Calculated properties

With DFT (r2SCAN), we obtain for Ni2PtSn (P4/mmm) a states at Fermi level with spin-orbit coupling of 0.38 per eV per atom.
Calculations on Co3Ni4Ir (C2/m) with DFT (r2SCAN) yield a states at Fermi level with spin-orbit coupling of 0.98 per eV per atom and a cohesive energy with spin-orbit coupling of 4.79 eV/atom.